Simulation summary

Calculations on CrFe4Rh (F-43m) with GAM yield a magnetic moment per atom of 2.6 μB/atom.